| Compound | Symmetry | Theory | Result |
|---|---|---|---|
| orthorhombic PbV2O4 | Cmmm | PBE+U | volume of the conventional unit cell 219.2 Å³; number of formula units Z 2; volume per atom 15.66 Å³ |
| trigonal YAl3S6 | P-31c | r2SCAN meta-GGA | unit-cell volume 663.0 Å³; number of formula units Z 2 |
| monoclinic Ca3Ga3Si | C2/m | r2SCAN meta-GGA | unit cell volume (28 atoms) 658.3 Å³; volume per atom 23.51 Å³ |
| monoclinic tungsten trioxide | P21/c | r2SCAN+U | volume of the unit cell 214.9 Å³; number of formula units Z 4 |